Calculations on monoclinic CuGaSeS in Cc with MS-B86bl yield a mean electron effective mass of 0.10 electron masses. Calculations on orthorhombic Sr$_{4}$CoSbO$_{8}$ in Cmmm with r2SCAN+U yield a mean electron effective mass of 19.00 electron masses. Calculations on monoclinic In$_{2}$PbI$_{4}$ in C2/m with PBEsol yield a mean electron effective mass of 0.39 electron masses. With HSE06, we obtain for Si2H2Cl4 in P21/c (+1.5% uniaxial strain along [001], other dimensions held) (remark: doubtful) a mean electron effective mass of 1.68 electron masses. With r2SCAN, we obtain for orthorhombic Rb$_{2}$PbO$_{3}$ in Cmc2$_{1}$ a mean electron effective mass of 0.51 electron masses. Calculations on tetragonal CrTiSbO$_{6}$ in P4$_{2}$nm with r2SCAN+U yield a mean electron effective mass of 3.30 electron masses. Calculations on tetragonal Pb$_{4}$ZnS$_{5}$ in I4 with r2SCAN yield a mean electron effective mass of 0.29 electron masses. Calculations on tetragonal Ga$_{4}$SnSb$_{2}$Se in I-42m with r2SCAN+rVV10 yield a mean electron effective mass of 0.05 electron masses. Calculations on Ag4TeS7 in P1 with PBEsol+D3(BJ) yield a mean electron effective mass of 0.47 electron masses. With r2SCAN+rVV10, we obtain for trigonal RbLiOsBr$_{6}$ in P312 a mean electron effective mass of 11.00 electron masses. Calculations on tetragonal ordered Rb$_{0.5}$Na$_{0.5}$TlBr$_{4}$ in I-4 with r2SCAN+rVV10 yield a mean electron effective mass of 0.49 electron masses. With r2SCAN+rVV10, we obtain for monoclinic Tl$_{2}$NpPuS$_{4}$ in P2/m a mean electron effective mass of 11.00 electron masses. With r2SCAN, we obtain for tetragonal Cu$_{2}$CdSiS$_{4}$ in I-42m a mean electron effective mass of 0.23 electron masses. With r2SCAN-L, we obtain for monoclinic Ba$_{6}$S$_{5}$Te in C2/m (remark: doubtful) a mean electron effective mass of 0.47 electron masses. Calculations on tetragonal ordered Mg$_{0.2}$Cd$_{0.4}$Zn$_{0.4}$O in I-4m2 with vdW-DF2 yield a mean electron effective mass of 0.15 electron masses. Calculations on cubic K$_{2}$ZnMnF$_{6}$ in Fm-3m with r2SCAN+U yield a mean electron effective mass of 0.51 electron masses. Calculations on BaSrCuO3 in C2/m with r2SCAN yield a mean electron effective mass of 1.60 electron masses. Calculations on Rb2TiBr2Cl4 in I4/mmm with r2SCAN+D3(BJ) (remark: doubtful) yield a mean electron effective mass of 2.22 electron masses. Calculations on monoclinic FeI$_{2}$ in C2/m with r2SCAN+U+rVV10 yield a mean electron effective mass of 2.20 electron masses. With rVV10, we obtain for C14H24Si2 in C2/m (at 2 GPa) (remark: doubtful) a mean electron effective mass of 1.76 electron masses. Calculations on orthorhombic V$_{2}$MoO$_{8}$ in Cmm2 ((010)-plane biaxial strain: +1%) with PBEsol yield a mean electron effective mass of 0.87 electron masses. Calculations on GaAsO4 in F-43m with r2SCAN+D3(BJ) yield a mean electron effective mass of 0.35 electron masses. Calculations on monoclinic ordered GaP$_{0.4}$As$_{0.4}$Sb$_{0.2}$ in C2 with r2SCAN yield a mean electron effective mass of 0.07 electron masses. Calculations on rhombohedral Fe$_{2}$SiO$_{4}$ in R-3 with r2SCAN+U yield a mean electron effective mass of 5.90 electron masses.